First-principles data

Ba2Pb2YCu3O8 [P2221, #17] was studied in r2SCAN, where its distance to the next valence band of its spin equals 0.00 eV.